CsPbBiF6 (P3m1, trigonal) by r²SCAN → M_tot per f.u. 0.00 Bohr magnetons